Computed values

DFT-r2SCAN predicts that Sr2CaSi2 (space group Immm) has a mean Bader basin volume (Sr) of 22.0 Å³, a mean Bader basin volume (Ca) of 17.7 Å³ and a mean Bader basin volume (Si) of 42.6 Å³.

r2SCAN+rVV10 with HSE06 band edges gives Mg on Ga's site in InGa2As3 (space group Cc) (site 4a at 0.5 0.25 -0.0) a transition level above valence band (0/-1) of 0.02 eV and a transition level below conduction band (0/-1) of 0.99 eV.

DFT-r2SCAN predicts that Y4PtSe3 (space group I4/mmm) has a log moment slope with log volume of 4.74 and a hydrostatic bulk modulus of 74.6 GPa.

r2SCAN+U predicts that CoV2O6 (space group P21/c) has a mean spins with what they induce (Co) of 3 μB.

r2SCAN+SOC gives CsNa2TlCl6 (space group R3) a valence spin splitting of 7 meV and a conduction spin splitting of 0.00 meV.

rev-vdW-DF2 predicts that ZrTi2SnSe8 (space group P2/m) has a formation energy of -0.95 eV per atom.

DFT-r2SCAN predicts that wurtzite AlN has a lattice thermal conductivity along a at 300 K by the Boltzmann equation in r2SCAN of 341.69 W/(m K), a lattice thermal conductivity along b at 300 K by the Boltzmann equation in r2SCAN of 341.69 W/(m K), a lattice thermal conductivity along c at 300 K by the Boltzmann equation in r2SCAN of 308.55 W/(m K), a free path beyond which half of the heat is carried at 300 K by the Boltzmann equation in r2SCAN of 262.0 nm, a mean lattice thermal conductivity with one isotope of each element at 300 K by the Boltzmann equation in r2SCAN of 330.96 W/(m K) and a share of the heat-carrying phonons' scattering that is by four-phonon collisions at 300 K by the Boltzmann equation in r2SCAN of 2.0 %. When it is measured, the thermal conductivity is 260 W/(m K) (ceramic, >99.8% purity) and the thermal conductivity is 285 W/(m K) (300 K).

DFT-r2SCAN gives 8H hexagonal perovskite LiBa4Ta3O12 a static dielectric constant of 36.8. In the lab, LiBa4Ta3O12 (8H) shows a static permittivity of 28 (polycrystal, 298 K).

DFT-HSE06 gives zinc-blende beryllium telluride (110) on a tetragonal copper indium sulfide (110) substrate (remark: this method missed its lab check) a conduction offset (film less substrate) of 1.79 eV.

r2SCAN with HSE06 band edges predicts that Ir on ZnSe(001) (remark: this method failed a lab check: a barrier's change between two contacts on one III–V crystal; this method failed a lab check: a barrier's change between two nitrides or other such compounds on Si or Ge) has an electron barrier of 1.57 eV and a hole barrier of 0.721 eV.

HSE06+SOC predicts that electrons in monazite-type CaSO4 (space group P21/c) has a Seebeck coefficient at 600 K (doping 1e+18 per cm³) of -497 μV/K, a Seebeck coefficient at 600 K (doping 1e+19 per cm³) of -302 μV/K and a Seebeck coefficient at 600 K (doping 1e+20 per cm³) of -132 μV/K.

DFT-r2SCAN gives zinc-blende BeS (space group F-43m) (at T = 300 K) a frequency below which heat is carried (50%) of 153 cm-1 and a frequency below which heat is carried (90%) of 262 cm-1.